LaOS [Cmce]
functional: r2SCAN
elastic constant C44: 64.6 GPa
elastic constant C55: 30.0 GPa
elastic constant C66: 29.5 GPa

RbCr5Te8 [C2/m]
functional: r2SCAN+rVV10
elastic constant C44: 24.5 GPa
elastic constant C55: 22.2 GPa
elastic constant C66: 22.4 GPa
elastic constant C15: 3.5 GPa
elastic constant C25: 4.2 GPa
elastic constant C35: 6.8 GPa

RuP3O9 [C2/c]
functional: r2SCAN
elastic constant C11: 118 GPa
elastic constant C12: 56.6 GPa
elastic constant C13: 37.5 GPa
elastic constant C22: 161 GPa
elastic constant C23: 57.6 GPa
elastic constant C33: 99.7 GPa

Sr2As6O11 [P1]
functional: r2SCAN
elastic constant C45: -0.1 GPa
elastic constant C46: -4.8 GPa
elastic constant C56: -3.7 GPa

MgZr3Ti [C2/m]
functional: r2SCAN
elastic constant C11: 126 GPa
elastic constant C12: 56.6 GPa
elastic constant C13: 51.8 GPa
elastic constant C22: 138 GPa
elastic constant C23: 56.6 GPa
elastic constant C33: 138 GPa

CaHf2N3 [Immm]
functional: r2SCAN
elastic constant C44: 122 GPa
elastic constant C55: 17.2 GPa
elastic constant C66: 112 GPa

Sc4CoNi2Cu [R-3m]
functional: r2SCAN
elastic constant C11: 177 GPa
elastic constant C12: 68.8 GPa
elastic constant C13: 67.9 GPa
elastic constant C33: 177 GPa
elastic constant C44: 54.5 GPa
elastic constant C14: -0.9 GPa

Ni3Zn4 [P6_3/m]
functional: r2SCAN
elastic constant C11: 226 GPa
elastic constant C12: 122 GPa
elastic constant C13: 96.0 GPa
elastic constant C33: 284 GPa
elastic constant C44: 54.5 GPa